First-principles data

Crystal, Space group, Theory, Result
chalcopyrite InLiTe₂, "I4̄2d, tetragonal", DFT-HSE06, volume of the conventional unit cell (16 atoms) 530.2 Å³
CsKH2S2, Pm, DFT-r2SCAN, volume of the conventional unit cell 166.4 Å³; number of atoms in the cell 6
CsAuSiS3, C2/m, r2SCAN+rVV10, volume of the conventional unit cell (Z = 4) 671.3 Å³; volume per atom 27.97 Å³
B3 MgO, -, DFT-PBEsol, volume of the conventional unit cell 95.68 Å³; number of atoms in the cell 8
VInO₄, "Cmmm, orthorhombic", vdW-DF-C09, volume of the conventional unit cell (Z = 2) 136.6 Å³
SnCuAg₂, "P6̄m2, hexagonal", DFT (LDA), volume of the conventional unit cell 135.8 Å³; number of atoms in the cell 8
Rh₃MnZr₄, "P4/mmm, tetragonal", DFT-r2SCAN, volume of the conventional unit cell 143.2 Å³; number of atoms in the cell 8; volume per atom 17.90 Å³
As₂SO₆, "P2₁2₁2, orthorhombic", r2SCAN+rVV10, volume of the conventional unit cell (18 atoms) 251.1 Å³